Calculations on CuN₈S₅Zr₈ [R3m] with r²SCAN yield a unit-cell volume (hexagonal axes, Z = 6) of 1942 Å³.